Calculated properties

cubic lanthanum aluminate (110)/tungsten disilicide (001) interface, which rearranged by r2SCAN+rVV10 (remark: this method missed its lab check) -> out-of-plane high-frequency dielectric constant of the film 4.48
tetragonal zirconia(001)/hexagonal cobalt(10-10) interface by r2SCAN+rVV10 (remark: this method missed its lab check) -> out-of-plane high-frequency dielectric constant of the film 4.69